First-principles data

According to r2SCAN, yttrium palladium boride (YPd3B) [No. 99] has an interband contribution to ε2 at 3 eV of 11 and an interband contribution to ε2 at 5 eV of 6.8. At the r2SCAN level, lanthanum nickel silicide (LaNiSi2) [No. 65] shows an interband contribution to ε2 at 3 eV of 12 and an interband contribution to ε2 at 5 eV of 11. According to r2SCAN, the Y-Rh-Ag-In compound Y3RhAg2In3 [No. 189] has an interband contribution to ε2 at 0.5 eV of 40, an interband contribution to ε2 at 0.75 eV of 49, an interband contribution to ε2 at 1 eV of 26, an interband contribution to ε2 at 1.25 eV of 16, an interband contribution to ε2 at 1.5 eV of 13 and an interband contribution to ε2 at 2 eV of 22. According to r2SCAN, ytterbium manganese germanide (YbMn2Ge2) [No. 139] has an interband contribution to ε2 at 0.5 eV of 37, an interband contribution to ε2 at 0.75 eV of 24, an interband contribution to ε2 at 1 eV of 10, an interband contribution to ε2 at 1.25 eV of 9.5, an interband contribution to ε2 at 1.5 eV of 13 and an interband contribution to ε2 at 2 eV of 18. At the r2SCAN level, ordered MgIn4.5Ga0.5 [No. 123] shows an interband contribution to ε2 at 0.5 eV of 221, an interband contribution to ε2 at 0.75 eV of 143, an interband contribution to ε2 at 1 eV of 102, an interband contribution to ε2 at 1.25 eV of 57, an interband contribution to ε2 at 1.5 eV of 32 and an interband contribution to ε2 at 2 eV of 13. At the r2SCAN level, Y2CO [R-3m] shows an interband contribution to ε2 at 3 eV of 5.5 and an interband contribution to ε2 at 5 eV of 4.7. According to r2SCAN, calcium palladium gallium germanide (CaPdGa2Ge) [No. 44] has an interband contribution to ε2 at 0.5 eV of 15, an interband contribution to ε2 at 0.75 eV of 19, an interband contribution to ε2 at 1 eV of 20, an interband contribution to ε2 at 1.25 eV of 21, an interband contribution to ε2 at 1.5 eV of 17 and an interband contribution to ε2 at 2 eV of 18. According to r2SCAN, the W-Pd-Ag compound WPd2Ag [No. 123] has an interband contribution to ε2 at 0.5 eV of 79, an interband contribution to ε2 at 0.75 eV of 47, an interband contribution to ε2 at 1 eV of 36, an interband contribution to ε2 at 1.25 eV of 28, an interband contribution to ε2 at 1.5 eV of 25 and an interband contribution to ε2 at 2 eV of 19. According to r2SCAN, the La-Pt-Au compound La2PtAu2 [No. 12] has an interband contribution to ε2 at 3 eV of 11 and an interband contribution to ε2 at 5 eV of 7.0. According to r2SCAN, the V-Mn-Al compound VMn4Al3 [No. 123] has an interband contribution to ε2 at 3 eV of 15 and an interband contribution to ε2 at 5 eV of 7.0. At the r²SCAN+rVV10 level, potassium uranium sulfide (KUS2) [No. 166] shows an interband contribution to ε2 at 3 eV of 0.22 and an interband contribution to ε2 at 5 eV of 5.0. At the r2SCAN level, rock salt AmP shows an interband contribution to ε2 at 3 eV of 7.1 and an interband contribution to ε2 at 5 eV of 7.7. According to r2SCAN, the Y-Zn-Al compound Y2Zn16Al [No. 160] has an interband contribution to ε2 at 3 eV of 22 and an interband contribution to ε2 at 5 eV of 5.1. According to r2SCAN, the V-Mo compound VMo8 [No. 139] has an interband contribution to ε2 at 0.5 eV of 23, an interband contribution to ε2 at 0.75 eV of 20, an interband contribution to ε2 at 1 eV of 25, an interband contribution to ε2 at 1.25 eV of 29, an interband contribution to ε2 at 1.5 eV of 33 and an interband contribution to ε2 at 2 eV of 28. According to r2SCAN, Ti5Sn3O [P63/mcm] has an interband contribution to ε2 at 0.5 eV of 45, an interband contribution to ε2 at 0.75 eV of 32, an interband contribution to ε2 at 1 eV of 28, an interband contribution to ε2 at 1.25 eV of 27, an interband contribution to ε2 at 1.5 eV of 23 and an interband contribution to ε2 at 2 eV of 20. At the r2SCAN level, calcium rhodium silicide (Ca2Rh3Si5) [No. 15] shows an interband contribution to ε2 at 3 eV of 11 and an interband contribution to ε2 at 5 eV of 9.6.